Sc$_2$HfCu$_4$Si$_4$ in Immm by r2SCAN → K$_0$ 141 GPa
C$_3$H$_6$N$_2$O$_4$ in P2$_1$/c by r2SCAN+rVV10 → K$_0$ 15 GPa
La$_2$Al$_2$Ge$_3$ in C2/m by r2SCAN → K$_0$ 71 GPa
Ta$_3$VC$_2$As$_2$ in P3m1 by r2SCAN → K$_0$ 224 GPa